Calculated properties

With r2SCAN+rVV10, we obtain for trigonal ordered Zr<sub>0.5</sub>Hf<sub>0.5</sub>S<sub>1.5</sub>Te<sub>0.5</sub> [P3m1] a volume per atom of 25 Å³/atom.
Calculations on nitrogen-site oxygen in alpha-NaFeO2-type HfSrN<sub>2</sub> with DFT-HSE06 yield a donor level (1+/0) above E<sub>v</sub> of 1.19 eV and a donor level (1+/0) below E<sub>c</sub> of 0.00 eV.